DFT results

[r2SCAN+U] YbCuW2O8 [P2/c, #13]: unit-cell volume = 292.3 Å³, number of atoms in the cell = 24, volume per atom = 12.18 Å³
[PBEsol] RbZn4As3 [P4/mmm, #123]: unit-cell volume = 174.6 Å³, number of formula units Z = 1
[r2SCAN+D4] C4H4N8 [P21/c]: conventional cell volume = 326.6 Å³, number of formula units Z = 2
[r2SCANh] BaSr3Zr4O12 [I4mm]: unit cell volume (40 atoms) = 567.2 Å³
[HSE06] BaCaSn [P-1]: cell volume = 241.2 Å³, number of atoms in the cell = 6
[r2SCAN] BaCaSn2Te2O12 [P312, #149]: unit cell volume = 526.7 Å³, number of formula units Z = 2
[PET-OMAD-S+D3(BJ) (machine-learned potential)] cubic SrZrO3 [Pm-3m]: conventional cell volume (5 atoms) = 69.09 Å³
[r2SCAN] Ni2SnP [Pnma, #62]: unit-cell volume (Z = 4) = 232.0 Å³
[PBEsol] Cd3BeSeTe3 [P3m1, #156]: unit cell volume = 236.9 Å³, number of formula units Z = 1, volume per atom = 29.61 Å³
[HSE06] Sr6SiGeO2 [Imm2]: cell volume V = 512.8 Å³, number of formula units Z = 2
[HSE06] AlInAsBi [Pmm2, #25]: cell volume V = 119.9 Å³, number of atoms in the cell = 4, volume per atom = 29.97 Å³
[r2SCAN] Na3GaS3 [P21/c, #14]: cell volume V (28 atoms) = 626.9 Å³
[r2SCAN+D3(BJ)] Ga5N2Sb3 [R3m, #160]: unit-cell volume (hexagonal axes, Z = 3) = 632.8 Å³, volume per atom = 21.09 Å³
[r2SCAN] MnBe2P2 [P-3m1]: volume of the conventional unit cell = 69.70 Å³, number of atoms in the cell = 5
[r2SCAN] Fe2Co2RhIr3 [R3m]: conventional cell volume (hexagonal axes) = 319.7 Å³, number of formula units Z = 3
[r2SCAN+U+rVV10] HgMn4Br8 [R-3m, #166]: conventional cell volume (hexagonal axes, Z = 3) = 1376 Å³, volume per atom = 35.28 Å³
[PBEsol] Ir4Co [I4/m]: conventional cell volume = 133.7 Å³, number of formula units Z = 2
[WC] SrCa2Mg6N6 [P-31m, #162]: volume of the unit cell (15 atoms) = 204.9 Å³
[PET-MAD-S 1.6 (machine-learned potential)] Hf2VIrO8 [Cmm2, #35]: cell volume (Z = 2) = 272.0 Å³, volume per atom = 11.34 Å³
[r2SCAN+U] SrNd3Ni2O8 [Amm2]: cell volume V = 356.7 Å³, number of formula units Z = 2, volume per atom = 12.74 Å³
[LDA] Sc3InB4 [Pmmm]: conventional cell volume (Z = 1) = 97.53 Å³
[PBE+U] GdAu2Sb2 [P21/m, #11]: conventional cell volume (Z = 2) = 252.2 Å³
[r2SCAN] TiMnRhPb [F-43m]: unit cell volume = 246.3 Å³, number of formula units Z = 4, volume per atom = 15.39 Å³
[r2SCAN+D3] hexagonal Mn3Ge: unit-cell volume = 106.8 Å³, number of atoms in the cell = 8